Zn2BeO3 (#36), temperature: 600, bands: hse06, carriers: electrons, doping: 19 / AMSET without the carriers' screening of phonons (r²SCAN's bands fitted to HSE06's, with spin-orbit coupling) / mobility of electrons at 600 K by AMSET: 31 cm²/(V s) / mobility of electrons at 600 K by AMSET along the second-best axis: 31 cm²/(V s) / share of polar phonons in the pure crystal's scattering of electrons at 600 K: 91 % / rate at which polar phonons scatter electrons in the pure crystal at 600 K: 142.0 per ps / mobility with 10¹⁹ electrons per cm³ at 600 K by AMSET: 23 cm²/(V s) / conductivity with 10¹⁹ electrons per cm³ at 600 K by AMSET: 36 S/cm
MgSb2 (#98) / AMSET without the carriers' screening of phonons (r²SCAN's bands fitted to HSE06's, with spin-orbit coupling) / mobility of electrons at 600 K by AMSET: 111 cm²/(V s) / peak power factor with electrons at 600 K by AMSET: 47.2 μW/(cm K²) / Seebeck coefficient with 10¹⁹ electrons per cm³ at 600 K by AMSET: -384 μV/K / peak figure of merit with electrons at 600 K for an assumed lattice: 1.45 / mobility of electrons at 600 K by AMSET along the second-best axis: 133 cm²/(V s) / rate at which polar phonons scatter electrons in the pure crystal at 600 K: 47.2 per ps
Hg2GeTe4 (#82), temperature: 600, bands: hse06, carriers: electrons, doping: 19 / AMSET without the carriers' screening of phonons (r²SCAN's bands fitted to HSE06's, with spin-orbit coupling) / mobility of electrons at 600 K by AMSET: 315 cm²/(V s) / mobility of electrons at 600 K by AMSET along the second-best axis: 320 cm²/(V s) / share of polar phonons in the pure crystal's scattering of electrons at 600 K: 94 % / rate at which polar phonons scatter electrons in the pure crystal at 600 K: 41.0 per ps / mobility with 10¹⁹ electrons per cm³ at 600 K by AMSET: 176 cm²/(V s) / conductivity with 10¹⁹ electrons per cm³ at 600 K by AMSET: 283 S/cm
ordered Mg0.5Zn0.5Se (#31) / AMSET without the carriers' screening of phonons (r²SCAN's bands fitted to HSE06's, with spin-orbit coupling) / mobility of electrons at 600 K by AMSET: 85 cm²/(V s) / peak power factor with electrons at 600 K by AMSET: 3.4 μW/(cm K²) / Seebeck coefficient with 10¹⁹ electrons per cm³ at 600 K by AMSET: -177 μV/K / peak figure of merit with electrons at 600 K for an assumed lattice: 0.17 / mobility of electrons at 600 K by AMSET along the second-best axis: 83 cm²/(V s) / rate at which polar phonons scatter electrons in the pure crystal at 600 K: 107.5 per ps